First-principles data

Compound	Symmetry	Method	Remark	Result
CsMg6Hf11Cd3ZnB30	P31m	DFT-r2SCAN	-	volume of the unit cell 685.9 Å³; number of formula units Z 1
La3Pt3InGaSn	Pm	HSE12s	-	unit cell volume 208.0 Å³; number of formula units Z 1; volume per atom 23.11 Å³
SrLiAs	P63/mmc	HISS	-	cell volume V 141.6 Å³; number of formula units Z 2
K2H2S	C2/c	DFT-HSE06	-	volume of the unit cell (Z = 4) 417.2 Å³
MgZn2O3	Immm	N12	-	conventional cell volume 113.4 Å³; number of formula units Z 2
IrAuF6	R-3	DFT (LDA)	doubtful	volume of the unit cell (hexagonal axes) 302.3 Å³; number of atoms in the cell 24; volume per atom 12.60 Å³
Ra2FeTiO6	R-3m	DFT-r2SCAN	-	unit cell volume (hexagonal axes) 838.2 Å³; number of formula units Z 6
TlBiP2S7	P21/c	DFT-r2SCAN	-	unit cell volume 1104 Å³; number of atoms in the cell 44; volume per atom 25.09 Å³
KInSn2S6	C2/m	r2SCAN+rVV10	-	unit cell volume (20 atoms) 550.6 Å³
CdZnSeS	R3m	PET-OMat-S (machine-learned potential)	-	conventional cell volume (hexagonal axes) 298.2 Å³; number of formula units Z 3
Hf2Mo3Os	P63/mmc	DFT-r2SCAN	-	conventional cell volume 210.2 Å³; number of atoms in the cell 12
NaGeSbTe3	Cm	PET-MAD-S 1.6 (machine-learned potential)	-	unit cell volume 361.3 Å³; number of atoms in the cell 12; volume per atom 30.11 Å³
Mg3Co2Ga	Fd-3m	DFT-PBE	-	conventional cell volume 1516 Å³; number of atoms in the cell 96
Hg3S2Te	Cm	DFT-r2SCAN	-	unit-cell volume (Z = 2) 348.6 Å³
Heusler Ni2MnGe	-	DFT-PBE	-	cell volume 195.7 Å³; number of atoms in the cell 16
Sc6In2O	P4/mmm	DFT-r2SCAN	-	unit cell volume 179.9 Å³; number of atoms in the cell 9
KCo4Ge2	I4/mcm	DFT-PBE	-	unit cell volume 431.5 Å³; number of atoms in the cell 28; volume per atom 15.41 Å³
Mg3ZnSe4	I-42m	DFT (LDA)	-	unit cell volume 391.4 Å³; number of formula units Z 2
Ba5GeN2	I4/mmm	DFT-r2SCAN	-	volume of the conventional unit cell 455.4 Å³; number of atoms in the cell 16
L12 ScAl3	-	r2SCAN+D4	-	unit-cell volume (Z = 1) 67.48 Å³
MgMn2MoO6	Pna21	r2SCAN+U	-	cell volume V (Z = 4) 463.6 Å³; volume per atom 11.59 Å³
In2Al2N3As	Pm	DFT (LDA)	-	volume of the unit cell 119.4 Å³; number of formula units Z 1
Li2SrAsH	Cmcm	PET-OMAD-S (machine-learned potential)	-	cell volume (Z = 4) 338.5 Å³
Ca2GaSnN3	Cm	DFT-r2SCAN	-	cell volume 207.8 Å³; number of atoms in the cell 14